compound & space group & system & functional & lattice thermal conductivity [W/(m K)] & isotopically pure lattice thermal conductivity [W/(m K)] & lattice thermal conductivity in 100 nm grains [W/(m K)] & lattice thermal diffusivity [mm²/s] & isochoric heat capacity [MJ/(m³ K)] & heat capacity weighted anharmonic linewidth percent of frequency \\
\hline
tetragonal Mg$_{4}$VO$_{5}$ & I4/m & at 600 K & r2SCAN+U & 15 & 15 & 10 & 3.7 & 4.04 & 1.9 \\